First-principles data

La2(CN2)F4 (R-3m) by r2SCAN → magnetic moment 0.0 μB/atom
lanthanum aluminum silicide (LaAl2Si2) (P-3m1) by r2SCAN+rVV10 → magnetic moment 0.0 μB/atom
Ce-Pd-Bi compound CePd6Bi (P4/mmm) by r2SCAN → magnetic moment 0.0 μB/atom
3R-silver chromium dioxide by r2SCAN → magnetic moment 0.0 μB/atom
CsAuICl2 (I4/mmm) by r2SCAN → magnetic moment 0.0 μB/atom
LaClF2 (Cmcm) by r2SCAN → magnetic moment 0.0 μB/atom
europium gadolinium copper telluride (EuGdCuTe3) (Cmcm) by PBE → magnetic moment 0.0 μB/atom
ZrNbZn4 (F-43m) by PBEsol → magnetic moment 0.1 μB/atom
HfZrN3 (C2/m) by r2SCAN → magnetic moment 0.0 μB/atom
barium yttrium protactinium oxide (Ba2YPaO6) (R-3) by r2SCAN → magnetic moment 0.0 μB/atom
Ca2MnSbO6 (P2_1/m) by r2SCAN → magnetic moment 0.0 μB/atom
Y2PtSe2 (R-3m) by r2SCAN+rVV10 → magnetic moment 0.0 μB/atom
vanadium rhenium boride (VReB2) (Amm2) by r2SCAN → magnetic moment 0.0 μB/atom
Mg-Ga compound MgGa2 (I4/mmm) by r2SCAN → magnetic moment 0.0 μB/atom
Sc-Zn-Ga compound ScZnGa (P6_3mc) by r2SCAN+rVV10 → magnetic moment 0.0 μB/atom
SrBiO2Cl (I4_1/amd) by r2SCAN+rVV10 → magnetic moment 0.0 μB/atom
Rb2AuTl (Fm-3m) by PBEsol → magnetic moment 0.0 μB/atom
ErAu (Pm-3m) by r2SCAN (remark: 4f moments left out) → magnetic moment 0.0 μB/atom
thallium thiogallate (TlGaS2) (I4/mcm) by r2SCAN+rVV10 → magnetic moment 0.0 μB/atom
dineodymium tritelluride (Nd2Te3) (Pnma) by HSEsol (remark: 4f moments left out) → magnetic moment 0.0 μB/atom
palladium platinum sulfide (PdPtS2) (Pmmm) by r2SCAN+rVV10 → magnetic moment 0.0 μB/atom
copper zirconium telluride (Cu3Zr5Te12) (P2/m) by r2SCAN → magnetic moment 0.0 μB/atom
Y2H3O (P-4m2) by r2SCAN → magnetic moment 0.1 μB/atom
Li-Ca-Pt compound LiCa2Pt (Fm-3m) by PBE → magnetic moment 0.0 μB/atom